{"compound": "GeSnO2", "space_group": "P4mm", "method": "rev-vdW-DF2", "unit-cell volume [Å³]": 64.05, "number of formula units Z": 1}
{"compound": "VNiSi", "space_group": "P-62m", "method": "AM05", "remark": "not the ground state; doubtful", "cell volume V [Å³]": 106.6, "number of formula units Z": 3}
{"compound": "D022 titanium trialuminide", "method": "r²SCAN-L", "cell volume V (Z = 2) [Å³]": 123.8, "volume per atom [Å³]": 15.48}
{"compound": "rock-salt scandium monoarsenide", "space_group": "Fm-3m", "method": "GGA-PBE", "unit cell volume [Å³]": 165.4, "number of formula units Z": 4}
{"compound": "calcium selenogallate (CaGa2Se4)", "space_group": "Cccm", "method": "r²SCAN", "volume of the conventional unit cell [Å³]": 713.2, "number of atoms in the cell": 28}
{"compound": "MnTiI2Cl2", "space_group": "P-3m1", "method": "r²SCAN+U+rVV10", "cell volume V [Å³]": 171.2, "number of atoms in the cell": 6, "volume per atom [Å³]": 28.53}
{"compound": "Ca6TcO8", "space_group": "Fm-3m", "method": "r²SCAN", "conventional cell volume (Z = 4) [Å³]": 843.6}
{"compound": "Cs4SnPbSb4", "space_group": "I222", "method": "r²SCAN", "volume of the conventional unit cell (20 atoms) [Å³]": 977.6}
{"compound": "LaGd15Cu16O48", "space_group": "R32", "method": "HSE", "unit cell volume (hexagonal axes, Z = 3) [Å³]": 2611}
{"compound": "ordered CsZn1.5Cd2.5PAs2", "space_group": "Fmm2", "method": "HSE", "cell volume V [Å³]": 1664, "number of atoms in the cell": 64}
{"compound": "MgSi", "space_group": "Pnma", "method": "GGA-PBEsol", "cell volume V (Z = 4) [Å³]": 149.7}
{"compound": "CsCl-type CoFe", "method": "GGA-PBE", "cell volume V (Z = 1) [Å³]": 23.15, "volume per atom [Å³]": 11.58}